First-principles data

NaBr(110) (Fm-3m)/InGaZnO$_4$(11-20) (R3m); r²SCAN+rVV10 with HSE06 band edges; E$_v$(film) - E$_v$(substrate) 0.0428 eV; E$_c$(film) - E$_c$(substrate) 2.39 eV
BaTe(100) (Fm-3m)/MgCN$_2$(01-12) (R-3m); r²SCAN+rVV10 with HSE06 band edges; E$_v$(film) - E$_v$(substrate) 1.44 eV; E$_c$(film) - E$_c$(substrate) -1.55 eV
Pr$_2$O$_3$(0001) (P-3m1)/TbN(100) (Fm-3m); r²SCAN+rVV10 with HSE06 band edges (remark: 4f levels left out); E$_v$(film) - E$_v$(substrate) -2.30 eV; E$_c$(film) - E$_c$(substrate) 2.17 eV
InGaP$_2$(100) (P-4m2) [zincblende (110)]/ZrMo$_2$O$_8$(001) (C2/c); r²SCAN+rVV10 with HSE06 band edges; E$_v$(film) - E$_v$(substrate) 3.44 eV; E$_c$(film) - E$_c$(substrate) 0.888 eV
GaSb(100) (F-43m)/InP(100) (F-43m), lattice match 2; r²SCAN+rVV10; E$_v$(film) - E$_v$(substrate) 0.99 eV
I-42d ZnCN2(110) on P-4m2 AlInP2(100) [zincblende (110)]; r²SCAN+rVV10 with HSE06 band edges; E$_v$(film) - E$_v$(substrate) -1.30 eV; E$_c$(film) - E$_c$(substrate) 1.43 eV
LaBO$_3$(011) (Pnma)/NiPS$_3$(001) (C2/m); r²SCAN+rVV10 with HSE06 band edges; E$_v$(film) - E$_v$(substrate) 0.48 eV; E$_c$(film) - E$_c$(substrate) 4.22 eV
InN(10-10) (P6$_3$mc)/ZnO(11-20) (P6$_3$mc); r²SCAN+rVV10 with HSE06 band edges; E$_v$(film) - E$_v$(substrate) 0.949 eV; E$_c$(film) - E$_c$(substrate) -0.888 eV; vs observed: the interface of InN with ZnO: valence band offset = 0.82 eV (in size, (0001) face, photoemission), conduction band offset = 1.85 eV (in size, (0001) face, photoemission)
R-3c NaNO3(10-14) on Pca21 ZrO2(100), fit 2; r²SCAN+rVV10 with HSE06 band edges; E$_v$(film) - E$_v$(substrate) -0.580 eV; E$_c$(film) - E$_c$(substrate) -0.951 eV
I-42d AgAlSe2(110) on P-4m2 InGaP2(100) [zincblende (110)], fit 2; HSE06 (remark: this method missed its lab check); E$_v$(film) - E$_v$(substrate) -0.57 eV; E$_c$(film) - E$_c$(substrate) -0.05 eV
CuAlSe$_2$(110) (I-42d)/ZnSiAs$_2$(110) (I-42d); r²SCAN+rVV10 with dielectric-dependent hybrid r²SCAN band edges (remark: not checked against measurements); E$_v$(film) - E$_v$(substrate) -0.61 eV; E$_c$(film) - E$_c$(substrate) 0.18 eV
P4/mmm Ca3BN3(110) on P2/c YTaO4(001); r²SCAN+rVV10 with HSE06 band edges; E$_v$(film) - E$_v$(substrate) 3.81 eV; E$_c$(film) - E$_c$(substrate) -0.535 eV
GaAs(111)A (F-43m)/GaP(111)B (F-43m), lattice match 3; r²SCAN+rVV10 with HSE06 band edges (remark: not checked against measurements); E$_v$(film) - E$_v$(substrate) 0.52 eV; E$_c$(film) - E$_c$(substrate) -0.39 eV
P4/nmm CaHCl(001) on Fm-3m Rb2S(110); r²SCAN+rVV10 with HSE06 band edges; E$_v$(film) - E$_v$(substrate) -2.53 eV; E$_c$(film) - E$_c$(substrate) -0.573 eV
SrCl$_2$(110) (Fm-3m)/CdSe(11-20) (P6$_3$mc), lattice match 4; r²SCAN+rVV10 with HSE06 band edges; E$_v$(film) - E$_v$(substrate) -2.03 eV; E$_c$(film) - E$_c$(substrate) 3.16 eV
Fd-3m Si(111) on R3m MoS2(0001), fit 2; r²SCAN+rVV10 with HSE06 band edges; E$_v$(film) - E$_v$(substrate) 0.314 eV; E$_c$(film) - E$_c$(substrate) 0.0188 eV
MgTe$_2$(110) (Pa-3)/BaTiO$_3$(11-20) (R3m); r²SCAN+rVV10 with HSE06 band edges; E$_v$(film) - E$_v$(substrate) 2.80 eV; E$_c$(film) - E$_c$(substrate) 0.877 eV
MgF$_2$(100) (P4$_2$/mnm)/Xe(100) (Fm-3m); r²SCAN+rVV10 with HSE06 band edges; E$_v$(film) - E$_v$(substrate) -3.50 eV; E$_c$(film) - E$_c$(substrate) -0.84 eV
PtS$_2$(0001) (P-3m1)/PtO$_2$(010) (Pnnm); r²SCAN+rVV10 with HSE06 band edges; E$_v$(film) - E$_v$(substrate) 0.68 eV; E$_c$(film) - E$_c$(substrate) -0.24 eV
P63/mmc WS2(0001) on P42/mnm SnO2(101); r²SCAN+rVV10 with HSE06 band edges; E$_v$(film) - E$_v$(substrate) 2.50 eV; E$_c$(film) - E$_c$(substrate) 1.15 eV
Al$_2$O$_3$(01-12) (R-3c)/ZrO$_2$(110) (Pca2$_1$); r²SCAN+rVV10 with HSE06 band edges; E$_v$(film) - E$_v$(substrate) -0.492 eV; E$_c$(film) - E$_c$(substrate) 2.20 eV
P63/mmc CuAlO2(10-10) on I-4 Hg2GeSe4(001); r²SCAN+rVV10 with HSE06 band edges; E$_v$(film) - E$_v$(substrate) -0.717 eV; E$_c$(film) - E$_c$(substrate) 1.67 eV